Simulation summary

Formula	Space group	Theory	Result
LaAu5	P6/mmm, hexagonal	HSE	cell volume V (6 atoms) 127.1 Å³
AuLaO2	P63/mmc	GGA-PBEsol	cell volume 123.2 Å³; number of formula units Z 2
ZnWO4	P2/c	SCAN	volume of the conventional unit cell (12 atoms) 130.4 Å³
hexagonal close-packed niobium	-	GGA-PBEsol	unit cell volume 35.91 Å³; number of atoms in the cell 2
InGaAl6N8	Pm, monoclinic	PET-MAD-S 1.6 (machine-learned potential)	unit cell volume (16 atoms) 178.2 Å³
cubic double perovskite Sr2MnWO6	-	r²SCAN+U	conventional cell volume (40 atoms) 522.4 Å³
Cs2FeTiO4	I-4, tetragonal	GGA-PBE	conventional cell volume 308.2 Å³; number of atoms in the cell 16
WSSe	P3m1, trigonal	rVV10	unit cell volume (12 atoms) 239.2 Å³; volume per atom 19.94 Å³
Li8WSe3O16	P2, monoclinic	PET-OMat-S (machine-learned potential)	unit cell volume (Z = 1) 291.3 Å³
Fe3Al2Si	P-3m1	r²SCAN	cell volume V 66.09 Å³; number of atoms in the cell 6
monoclinic VTe2	C2/m	r²SCAN+rVV10	cell volume 469.1 Å³; number of atoms in the cell 18
ScZnInC2	P-4m2, tetragonal	RPBE	unit-cell volume 81.08 Å³; number of formula units Z 1; volume per atom 16.22 Å³
Ca3Ag8BeV16O48	P1	r²SCANh	volume of the unit cell 1068 Å³; number of atoms in the cell 76
ZrCu2As2	P-3m1	r²SCAN	conventional cell volume 85.60 Å³; number of formula units Z 1
MgZn3Se4	Pm-3m	GGA-PBE	cell volume 158.1 Å³; number of formula units Z 1
Co2Cu4AgAl	Pmm2	EAM (force field)	unit cell volume (8 atoms) 104.8 Å³; volume per atom 13.11 Å³